First-principles data

AsFCl2 [Cm], at 6 GPa
functional: SevenNet-0+D3(BJ) (machine-learned potential)
remark: doubtful: it relaxed to a cell whose proportions differ from the given one's by over 8%
lowest optical phonon at the zone centre (negative if imaginary): 93.46 cm⁻¹

HfZrO [P3m1]
functional: DFT-PBEsol
density of states within about 0.4 eV of the Fermi level: 0.320 states/eV per atom